Computed values

Formula; Space group; System; Theory; Remark; Result
CuYBaTe3; Cmcm; -; r2SCAN and r2SCAN+rVV10; -; static ε_r 15.5
MgBH5; C2/c; -; GGA-PBEsol; -; formation energy per atom -0.15 eV/atom
indium orthoarsenate (InAsO4); I-4; -; mBJ; -; electron effective mass m* 0.71 m_e
Sc2SbTe; R-3m; neutral vacancy on the antimony sublattice, 28-atom supercell; DFT-LDA; -; DOS within ~0.4 eV of E_F 0.634 states/eV per atom
B-type scandium sesquioxide; C2/m; oxygen self-interstitial; HSE; further charges may be stable; "(2+/0) charge transition level above the VBM 0.91 eV; (2+/0) charge transition level below the CBM 4.31 eV; (0/2−) charge transition level above the VBM 2.41 eV; (0/2−) charge transition level below the CBM 2.82 eV"
TiZrS4Br4; C2; -; MACE-MPA-0+D3(BJ) (machine-learned potential); -; lowest optical-branch frequency at the BZ center (negative for an imaginary mode) 61.49 cm-1
K2SnS4; C2/m; -; r2SCAN+rVV10; -; "principal EFG component V_zz at the Sn site -16.6 ×10²¹ V/m²; EFG asymmetry parameter η at the Sn site 0.35"
YMgGaSn; Pmmm; -; r²SCAN; -; "11 component of the elastic stiffness tensor in Voigt notation 132 GPa; 12 component of the elastic stiffness tensor in Voigt notation 36.5 GPa; 13 component of the elastic stiffness tensor in Voigt notation 47.0 GPa; 22 component of the elastic stiffness tensor in Voigt notation 102 GPa; 23 component of the elastic stiffness tensor in Voigt notation 33.1 GPa; 33 component of the elastic stiffness tensor in Voigt notation 93.4 GPa"
rutile germanium(IV) oxide; -; defect pair of gallium replacing germanium and nitrogen replacing oxygen; PBE0; "Ga_Ge–N_O(+3) has rearranged away from the named sites; the host may rearrange around N_O(+4)"; association energy (> 0 is attractive) for Ga_Ge^{-} + N_O^{4+} -> (Ga_Ge-N_O)^{3+} 2.82 eV
Fe3Ge2; R-3m; -; r²SCAN; -; ρλ figure of merit along the worst transport axis 51.3 ×10⁻¹⁶ Ω m²
Zn8AuPd3; C2/m; -; r²SCAN; -; volume per atom 14.2 Å³/atom
BaB2F8; P-3m1; at the lattice parameters of SrB2F8; HSE; -; computed bandgap 10.60 eV
WCaSbO6; C2/c; -; r2SCAN+U shifted to the HSE06 gap; -; "computed optical absorption onset relative to E_g 0.25 eV; direct absorption onset at α = 10 μm⁻¹ 2.28 eV; ideal solar cell efficiency for a 0.5 μm thick absorber with direct absorption only 16.9 %"
LaYZn2Ga2; P-3m1; -; r²SCAN; -; "unscreened free-electron (Drude) plasma energy 3.50 eV; lowest unscreened intraband plasma energy over electric-field directions 2.38 eV; ħω of the lowest plasmon 13.12 eV; plasmonic quality factor −ε_1/ε_2 at 633 nm 0.05; solar absorptance of an opaque sample 46 %; T_vis of a 10 nm film 32 %"
ML GeSe in contact with Ga(010); -; -; r2SCAN+rVV10; the sheet didn't stay whole; "rigid work of separation 1.13 J/m2; interlayer spacing at the contact 2.55 angstrom; contact work function 4.83 eV; sheet-induced vacuum level shift -0.379 eV"
AuCuCs2Cl6; I4/mmm; -; WC; -; formation energy per atom -1.36 eV/atom